1. RbYbO2 [R-3m, #166]: r2SCAN and HSE06 high-frequency relative permittivity 3.38, ionic dielectric constant 9.31, real part of the refractive index 1.84, optical anisotropy Δn 0.093, R (below Eg) 0.087, electronic polarisability 6.94 Å³ per formula unit
2. Ca2Y2Pd3 [R-3m, #166]: DFT-r2SCAN mean Ca Bader volume 16.6 Å3, mean Y Bader volume 17.0 Å3, mean Pd Bader volume 34.5 Å3